First-principles data

NaLu3ZnO6 in R-3c
functional: r²SCANh
computed energy band gap: 5.1 eV